Calculated properties

Within PBEsol, MnCoPt2Pd2Ni10 [I4/mmm] (remark: another spin order may be lower) is found to have a magnetic moment of 11.80 μB/formula unit.
Within r2SCAN, Rb2K2Co3O6 [C2/m] (remark: another spin order may be lower) is found to have a magnetic moment of 5.00 μB per formula unit.
beta-LiAl [Fd-3m] was studied in r2SCAN, where its total spin moment equals 0.00 μB per formula unit.
Within r²SCAN+U, NaLa2FeO6 [P21/c] is found to have a magnetic moment per formula unit of 0.00 μB.
Within BLYP, Ba3Fe2GeO9 [P-3m1] (remark: another spin order may be lower) is found to have a magnetic moment of 7.99 μB/formula unit.
Within PBEsol, VAu2 [Cmcm] is found to have a net magnetic moment of 0.00 μB/formula unit.
Within PBEsol+SOC, AgCuMnSiTe4 [I-4] (remark: another spin order may be lower) is found to have a magnetic moment of 4.97 μB/formula unit.
VTeF2 [P4/mmm] was studied in WC (remark: not the ground state), where its net moment equals 1.29 μB/formula unit.
MoTcTe2 [P-6] was studied in r²SCAN+rVV10 (remark: the magnetic order is undecided), where its net magnetic moment equals 0.00 μB/formula unit.
Au2S [Pn-3m] was studied in r2SCAN, where its total magnetic moment per formula unit equals 0.00 μB.
Ca2VO4 [I4/mmm] was studied in LDA (remark: other calculations of this phase find no net moment), where its total magnetic moment per formula unit equals 0.77 μB.
Within r2SCAN, AlB2-type CrB2 [P6/mmm] (remark: not the ground state) is found to have a total magnetic moment per formula unit of 1.87 μB.
VFe2Pb3 [Cmmm] was studied in PBEsol (remark: another spin order may be lower), where its total spin moment equals 5.01 μB per formula unit.
Within r²SCAN+U, Mn2PdO6 [Pnnm] is found to have a magnetic moment per formula unit of 0.00 μB.
HfV2O6 [Pmn21] was studied in r²SCAN+U, where its magnetic moment equals 2.00 μB/formula unit.
AlTiN2 [P4/mmm] was studied in r2SCAN, where its magnetic moment equals 0.00 μB/formula unit.